Task: estimate the r2SCAN result for BiNb5O15 (space group P-1).
Answer: conventional cell volume (42 atoms) 598.5 Å³ and volume per atom 14.25 Å³

Task: estimate the r2SCAN result for Ni3GeSe2 (space group P63/mmc).
Answer: unit-cell volume 198.8 Å³, number of formula units Z 2 and volume per atom 16.57 Å³

Task: estimate the PBEsol result for Ga3NPAs (space group P3m1).
Answer: volume of the unit cell 107.4 Å³ and number of formula units Z 1

Q: What does HSE06+D3 give for Hg5Te4Se (space group R3m)?
A: The conventional cell volume (hexagonal axes) is 971.7 Å³ and the number of formula units Z is 3.

Task: estimate the r2SCAN result for VMnSb (space group F-43m).
Answer: cell volume (Z = 4) 226.2 Å³

Q: What does PBEsol give for In2ScGaZn2O8 (space group Pm)?
A: The unit cell volume (14 atoms) is 168.8 Å³.

Task: estimate the r²SCAN+U result for FeAlO2(OH)2 (space group Fdd2).
Answer: cell volume 489.0 Å³ and number of formula units Z 8

Task: estimate the PBE result for MgZnO2 (space group P4/mmm).
Answer: conventional cell volume 39.65 Å³ and number of atoms in the cell 4

Q: What does TM give for NbRuRhCu (space group Pmmm)?
A: The volume of the unit cell is 55.80 Å³ and the number of formula units Z is 1.

Task: estimate the r2SCAN result for Sc4GeS3 (space group Cmmm).
Answer: conventional cell volume (Z = 2) 297.8 Å³

Q: What does r²SCAN+U give for NaTl2MoF6 (space group Fm-3m)?
A: The unit cell volume (40 atoms) is 639.6 Å³.

Q: What does GFN1-xTB (tight binding) give for GeSi3 (space group P2/m)?
A: The unit cell volume is 180.5 Å³ and the number of formula units Z is 2.

Task: estimate the PBE result for HfN (space group P63/mmc).
Answer: unit cell volume 46.73 Å³ and number of atoms in the cell 4

Task: estimate the PBEsol result for Mn2Ga2Sn (space group P-3m1).
Answer: volume of the conventional unit cell 80.75 Å³ and number of formula units Z 1

Task: estimate the r²SCAN+rVV10 result for TaOI2Cl (space group C2/m).
Answer: unit cell volume 563.0 Å³ and number of formula units Z 4

Task: estimate the r2SCAN result for CdAlAsS (space group R3m).
Answer: cell volume V (hexagonal axes) 286.2 Å³, number of formula units Z 3 and volume per atom 23.85 Å³

Task: estimate the PET-OMat-S (machine-learned potential) result for Li2Se (space group Fdd2).
Answer: volume of the unit cell 423.1 Å³ and number of formula units Z 8

Q: What does PBEsol give for Al6P5As (space group P3m1)?
A: The unit-cell volume is 251.0 Å³, the number of atoms in the cell is 12 and the volume per atom is 20.91 Å³.

Q: What does PBEsol give for Pb4Ge3Sn (space group P3m1)?
A: The unit cell volume is 262.2 Å³, the number of formula units Z is 1 and the volume per atom is 32.78 Å³.

Q: What does SevenNet-l3i5 (machine-learned potential) give for TaVN2 (space group Imm2)?
A: The cell volume (Z = 2) is 79.49 Å³ and the volume per atom is 9.937 Å³.

Task: estimate the r2SCAN result for Bi2Re3O12 (space group P4/mmm).
Answer: volume of the unit cell 444.7 Å³ and number of formula units Z 2

Q: What does r²SCAN+rVV10 give for Nd2Ag2InSn (space group P3m1)?
A: The volume of the conventional unit cell (6 atoms) is 150.8 Å³ and the volume per atom is 25.14 Å³.

Task: estimate the PET-OMat-S (machine-learned potential) result for TiVO3 (space group R3c).
Answer: volume of the conventional unit cell (hexagonal axes) 327.8 Å³ and number of formula units Z 6

Q: What does r²SCAN+rVV10 give for KBa4C12H8 (space group P3m1)?
A: The volume of the unit cell is 333.5 Å³ and the number of atoms in the cell is 25.

Q: What does SevenNet-l3i5+D3(BJ) (machine-learned potential) give for Sn2S3Se (space group Pmc21)?
A: The cell volume V is 287.0 Å³ and the number of formula units Z is 2.

Task: estimate the LDA result for In4NSbPAs (space group Cm).
Answer: unit cell volume (Z = 2) 392.2 Å³

Task: estimate the r2SCAN result for BaBeSi2O6 (space group P21/c).
Answer: unit-cell volume (40 atoms) 517.6 Å³

Task: estimate the PET-OMat-S (machine-learned potential) result for TaNb4 (space group Fmmm).
Answer: volume of the conventional unit cell 365.9 Å³ and number of atoms in the cell 20

Task: estimate the PBE+U result for CsScFe2F10 (space group Pmma).
Answer: volume of the unit cell (Z = 2) 404.6 Å³

Task: estimate the r2SCAN result for Nb5WMo4 (space group P4/mmm).
Answer: cell volume 166.8 Å³, number of formula units Z 1 and volume per atom 16.68 Å³

Q: What does GFN1-xTB (tight binding) give for HfTi3O8 (space group C222)?
A: The cell volume is 257.7 Å³ and the number of formula units Z is 2.

Q: What does r2SCAN give for HfZr2C (space group R-3m)?
A: The unit-cell volume (hexagonal axes) is 223.2 Å³ and the number of atoms in the cell is 12.